DFT results

| Compound | Space group | Method | Hole mass (harmonic mean over directions) [m_e] | Shear modulus (Hill average) [GPa] | Young's modulus (Hill average) [GPa] | Highest zone-centre vibration of the computed cell [cm⁻¹] | Energy of mixing from Cd3HgSSe3 and Mg3HgSSe3 in the Amm2 structure [meV/atom] | Poisson's ratio (Hill average) |
|---|---|---|---|---|---|---|---|---|
| monoclinic HgCd2MgSSe3 | Pm | SG4 | 0.197 | 14.66 | 40.22 | 314.7 | 0.776 | 0.372 |